compound & symmetry & system & method & remark & substitution energy [eV] \\
\hline
aluminium (Al) & I4/mmm & point defect $\mathrm{In_{Al}}$, 1 in 36 & TPSS & doubtful: it includes the strain energy of another functional's geometry & 0.8 \\